Simulation summary

Compound, Symmetry, Theory, Remark, Result
Ag2HgGeTe2S2, C2, r2SCAN+rVV10 and r2SCAN, signs depend on the cell's orientation, piezoelectric stress constant (e14) 0.12 C/m²; piezoelectric stress constant (e16) -0.32 C/m²; piezoelectric stress constant (e21) -0.17 C/m²; piezoelectric stress constant (e22) -0.02 C/m²; piezoelectric stress constant (e23) 0.23 C/m²; piezoelectric stress constant (e25) 0.20 C/m²
C2H4AgN5O5, Cc, r2SCAN+rVV10 and r2SCAN, signs depend on the cell's orientation, piezoelectric stress constant (e11) 0.36 C/m²; piezoelectric stress constant (e12) 0.22 C/m²; piezoelectric stress constant (e13) 0.16 C/m²; piezoelectric stress constant (e15) -0.03 C/m²; piezoelectric stress constant (e24) -0.06 C/m²; piezoelectric stress constant (e26) 0.15 C/m²
CaSi7N10, Pc, r2SCAN, signs depend on the cell's orientation, piezoelectric stress constant (e11) -0.10 C/m²; piezoelectric stress constant (e12) 0.24 C/m²; piezoelectric stress constant (e13) 0.25 C/m²; piezoelectric stress constant (e15) 0.31 C/m²; piezoelectric stress constant (e24) -0.10 C/m²; piezoelectric stress constant (e26) 0.15 C/m²
In2SnSe5, P1, r2SCAN+rVV10 and r2SCAN, signs depend on the cell's orientation, piezoelectric stress constant (e11) -0.06 C/m²; piezoelectric stress constant (e12) 0.03 C/m²; piezoelectric stress constant (e13) 0.28 C/m²; piezoelectric stress constant (e14) -0.17 C/m²; piezoelectric stress constant (e15) 0.08 C/m²; piezoelectric stress constant (e16) -0.12 C/m²
Ba5Mo2O10, Cc, r2SCAN+U and PBEsol+U, signs depend on the cell's orientation, piezoelectric stress constant (e11) 0.88 C/m²; piezoelectric stress constant (e12) 0.27 C/m²; piezoelectric stress constant (e13) -0.45 C/m²; piezoelectric stress constant (e15) 0.42 C/m²; piezoelectric stress constant (e24) 0.30 C/m²; piezoelectric stress constant (e26) -0.33 C/m²
Mg2Mo3O8, P63mc, r2SCAN+U, signs depend on the cell's orientation, piezoelectric stress constant (e15) 0.39 C/m²; piezoelectric stress constant (e31) 0.17 C/m²; piezoelectric stress constant (e33) -0.01 C/m²
Cu3Ga3SiSe8, P-4, r2SCAN, signs depend on the cell's orientation, piezoelectric stress constant (e14) -0.01 C/m²; piezoelectric stress constant (e15) 0.00 C/m²; piezoelectric stress constant (e31) 0.02 C/m²; piezoelectric stress constant (e36) -0.04 C/m²
defect chalcopyrite cadmium aluminum selenide, -, r2SCAN+rVV10 and r2SCAN, signs depend on the cell's orientation, piezoelectric stress constant (e14) -0.21 C/m²; piezoelectric stress constant (e15) -0.06 C/m²; piezoelectric stress constant (e31) -0.04 C/m²; piezoelectric stress constant (e36) -0.20 C/m²
beryllium sulphide, P6_3mc, r2SCAN, signs depend on the cell's orientation, piezoelectric stress constant (e15) 0.13 C/m²; piezoelectric stress constant (e31) 0.13 C/m²; piezoelectric stress constant (e33) -0.27 C/m²
SrGe3S4, Pm, r2SCAN, signs depend on the cell's orientation, piezoelectric stress constant (e11) -0.19 C/m²; piezoelectric stress constant (e12) -0.35 C/m²; piezoelectric stress constant (e13) -0.41 C/m²; piezoelectric stress constant (e15) -0.10 C/m²; piezoelectric stress constant (e24) 0.10 C/m²; piezoelectric stress constant (e26) -0.25 C/m²
TlV3O6(SeO3)2, P6_3, r2SCAN, signs depend on the cell's orientation, piezoelectric stress constant (e14) 0.08 C/m²; piezoelectric stress constant (e15) -0.05 C/m²; piezoelectric stress constant (e31) -0.16 C/m²; piezoelectric stress constant (e33) -0.24 C/m²
La3MnAlS7, P6_3, r2SCAN and HSE06, signs depend on the cell's orientation, piezoelectric stress constant (e14) -0.05 C/m²; piezoelectric stress constant (e15) 0.09 C/m²; piezoelectric stress constant (e31) 0.14 C/m²; piezoelectric stress constant (e33) -1.75 C/m²